1. Ba₃ZrTi₂O₉ [Pmm2]: PBE unit cell volume (Z = 1) 210.1 Å³, volume per atom 14.01 Å³